According to PBEsol+DMFT, the (100) surface of YNbSi (I4/mmm) (5.9 Å film) has a γ of 10.056 mJ/(mol K²).
According to DFT (r2SCAN), PtAlSi (#216) has a formation energy relative to the convex hull of 0.0 meV/atom, a cohesive energy per atom of 5.44 eV/atom, an electronic density of states at the Fermi level N(E_F) of 0.30 per eV per atom, a band value of the electronic specific heat coefficient of 2.13 mJ/(mol K²), a calculated density of 8.52 g/cm³ and a formation energy E_f calculated with spin–orbit coupling (SOC) of -0.798 eV/atom.
At the PBEsol+DMFT level, α-Ti (biaxially strained by +1.5% in the (101̄0) plane, cell otherwise fixed) shows a γ of 2.725 mJ/(mol K²). Experimentally, unstrained Ti (α, A3, P63/mmc) has a Sommerfeld coefficient of 3.3 mJ/(mol K²).
According to a learned potential, quasi-harmonic to first order, at constant pressure, without any electrons' part, on a structure that the potential relaxed and DFT didn't, ScZrRu₂ (#225) has a constant-pressure heat capacity at 300 K from a machine-learning potential of 93.6 J/(mol K).
At the DFT (r2SCAN) level, LaGaAl₂ (#63) shows a formation energy relative to the convex hull of 31 meV/atom, a cohesive energy per atom of 4.03 eV/atom, an electronic density of states at the Fermi level N(E_F) of 0.30 per eV per atom, a band value of the electronic specific heat coefficient of 2.80 mJ/(mol K²) and a calculated density of 4.93 g/cm³.
At the DFT (PBEsol) level, La4SeO3 (Pm-3m) shows a direction-averaged CLTE at 300 K of 22.03 ppm/°C, a Grüneisen parameter at 300 K of 3.598, a C_p(300 K) of 205.52 J/(mol K) and an entropy (298.15 K) of 302.72 J/(mol K).
According to PBEsol+DMFT, Cr₂TaHfC₄ (#10) (remark: not the ground state) has a γ of 47.888 mJ/(mol K²).
According to DFT (r2SCAN), La3SnO6 (Cmc21) has a formation energy relative to the convex hull of 118 meV/atom, a cohesive energy per atom of 6.32 eV/atom, an electronic density of states at the Fermi level N(E_F) of 0.08 per eV per atom, a band value of the electronic specific heat coefficient of 1.8 mJ/(mol K²), a calculated density of 6.36 g/cm³ and a formation energy E_f calculated with spin–orbit coupling (SOC) of -3.113 eV/atom.
At the r2SCAN+rVV10 level, amorphous SiCaOx (Si:Ca = 80:20) (remark: a learned potential made the glass) shows a vibrational contribution to the entropy at 300 K of 1.85 k_B per atom and a ZPE of 97.6 meV/atom.
According to DFT (r2SCAN), Y4AgSeS2 (P2/m) has a formation energy relative to the convex hull of 54 meV/atom, a cohesive energy per atom of 5.14 eV/atom, an electronic density of states at the Fermi level N(E_F) of 0.61 per eV per atom, a band value of the electronic specific heat coefficient of 11.60 mJ/(mol K²) and a calculated density of 5.47 g/cm³.
According to r2SCAN+rVV10, Ba₃CaPt₂ (#12) has a formation energy relative to the convex hull of 49 meV/atom, a cohesive energy per atom of 4.17 eV/atom, an electronic density of states at the Fermi level N(E_F) of 0.43 per eV per atom, a band value of the electronic specific heat coefficient of 6.06 mJ/(mol K²), a calculated density of 5.70 g/cm³ and a formation energy E_f calculated with spin–orbit coupling (SOC) of -0.596 eV/atom.
At the DFT (r2SCAN) level, doubly substituted NiIn (Ni → Au at 4 of 12 Ni sites, In → Zn at 6 of 12 In sites) shows a reaction volume change ΔV/V_0 (elements → compound) of 1.75 %, a heat of formation of -0.196 eV/atom and an E(compound) − E(competing phases) of 0.052 eV/atom.
According to DFT (r2SCAN), PtCu₅ (#12) has a formation energy relative to the convex hull of 10 meV/atom, a cohesive energy per atom of 4.29 eV/atom, an electronic density of states at the Fermi level N(E_F) of 0.30 per eV per atom, a band value of the electronic specific heat coefficient of 4.26 mJ/(mol K²), a calculated density of 11.65 g/cm³ and a formation energy E_f calculated with spin–orbit coupling (SOC) of -0.094 eV/atom.
According to DFT (r2SCAN), YHf₂P₃ (#164) has a formation energy relative to the convex hull of 32 meV/atom, a cohesive energy per atom of 6.05 eV/atom, an electronic density of states at the Fermi level N(E_F) of 0.30 per eV per atom, a band value of the electronic specific heat coefficient of 4.26 mJ/(mol K²), a calculated density of 7.74 g/cm³ and a formation energy E_f calculated with spin–orbit coupling (SOC) of -1.547 eV/atom.
According to PBEsol+DMFT, LuCoPO (P4/nmm) (+0.75% biaxial strain in the (001) plane) has a γ of 9.348 mJ/(mol K²).
According to PBEsol+DMFT, IrNiAg₃Pt₂ (#8) has a γ of 23.121 mJ/(mol K²).
According to DFT (r2SCAN), CaIn6Sn2 (P-3m1) has a cohesive energy per atom of 2.70 eV/atom, an electronic density of states at the Fermi level N(E_F) of 0.42 per eV per atom, a band value of the electronic specific heat coefficient of 8.82 mJ/(mol K²), a calculated density of 6.67 g/cm³ and a formation energy E_f calculated with spin–orbit coupling (SOC) of -0.142 eV/atom.
At the PBEsol+DMFT level, a sheet of Co3NiO8 (R-3m) (1 layer) shows a γ of 63.95 mJ/(mol K²).
At the DFT (r2SCAN) level, Ti4MnCo5 (P4/mmm) shows a formation energy relative to the convex hull of 19 meV/atom, a cohesive energy per atom of 4.95 eV/atom, an electronic density of states at the Fermi level N(E_F) of 0.44 per eV per atom, a band value of the electronic specific heat coefficient of 10.5 mJ/(mol K²) and a calculated density of 6.88 g/cm³.
According to PBEsol+DMFT, NiCuAl (Imm2) has a γ of 4.260 mJ/(mol K²).
According to DFT (r2SCAN), Sr₃Zn₂Al₉ (#71) has a formation energy relative to the convex hull of 101 meV/atom, a cohesive energy per atom of 3.11 eV/atom, an electronic density of states at the Fermi level N(E_F) of 0.34 per eV per atom, a band value of the electronic specific heat coefficient of 11.2 mJ/(mol K²) and a calculated density of 3.53 g/cm³.
According to r2SCAN+DMFT at 600 K with a fixed double counting, Ta2V2C3 (C2/m) has a magnetic-ion contribution to the states at the poorer edge of the DMFT gap (0 if there is no gap or a wide band sets it) of 0.00 % and an electronic heat capacity coefficient by DMFT of 9.31 mJ/(mol K²).
According to DFT (r2SCAN), Hf₂PTe (#194) has a formation energy relative to the convex hull of 18 meV/atom, a cohesive energy per atom of 5.74 eV/atom, an electronic density of states at the Fermi level N(E_F) of 0.34 per eV per atom, a band value of the electronic specific heat coefficient of 3.16 mJ/(mol K²), a calculated density of 10.25 g/cm³ and a formation energy E_f calculated with spin–orbit coupling (SOC) of -1.135 eV/atom.
According to r2SCAN+U, Rb2NaFeF6 (Fm-3m) has a heat capacity C_v at 50 K of 63 J/(mol K), a heat capacity C_v at 100 K of 132 J/(mol K), a heat capacity C_v at 200 K of 197 J/(mol K), a heat capacity C_v at 298 K of 222 J/(mol K), a heat capacity C_v at 600 K of 242 J/(mol K) and a heat capacity C_v at 1000 K of 247 J/(mol K).
At the PBEsol+DMFT level, TaCoIrAl (#47) (in the TaRuIrAl lattice) shows a γ of 20.216 mJ/(mol K²).
At the DFT (r2SCAN) level, Mn₂Pd₃Au₄ (#12) shows a formation energy relative to the convex hull of 29 meV/atom, a cohesive energy per atom of 3.93 eV/atom, an electronic density of states at the Fermi level N(E_F) of 0.30 per eV per atom, a band value of the electronic specific heat coefficient of 6.39 mJ/(mol K²), a calculated density of 13.99 g/cm³ and a formation energy E_f calculated with spin–orbit coupling (SOC) of -0.335 eV/atom.
At the PBEsol+DMFT level, TaCo₄Cu (#216) shows a γ of 40.734 mJ/(mol K²).
According to DFT (r2SCAN), Ti2GeSi3 (Pmmn) has a specific heat capacity at 300 K of 0.527 kJ/(kg K) and a C_el of 1.2 J/(mol K).
According to DFT (r2SCAN), solid Au₃In₂ has a reaction volume change ΔV/V_0 (elements → compound) of 0.810 %, a heat of formation of -104.0 kJ/mol and an E(compound) − E(competing phases) of -3.55 kJ/mol.
According to DFT (r2SCAN), BaPdTlPb (#36) has a formation energy relative to the convex hull of 0.0 meV/atom, a cohesive energy per atom of 3.33 eV/atom, an electronic density of states at the Fermi level N(E_F) of 0.46 per eV per atom, a band value of the electronic specific heat coefficient of 4.36 mJ/(mol K²), a calculated density of 9.47 g/cm³ and a formation energy E_f calculated with spin–orbit coupling (SOC) of -0.592 eV/atom.
According to DFT (r2SCAN), BaGdB₁₂ (#123) has a formation energy relative to the convex hull of 0.0 meV/atom, a cohesive energy per atom of 6.24 eV/atom, an electronic density of states at the Fermi level N(E_F) of 0.09 per eV per atom, a band value of the electronic specific heat coefficient of 2.8 mJ/(mol K²) and a calculated density of 4.83 g/cm³.
According to DFT (r2SCAN), La₂YAl (#99) has a formation energy relative to the convex hull of 48 meV/atom, a cohesive energy per atom of 4.10 eV/atom, an electronic density of states at the Fermi level N(E_F) of 0.72 per eV per atom, a band value of the electronic specific heat coefficient of 6.76 mJ/(mol K²) and a calculated density of 5.22 g/cm³.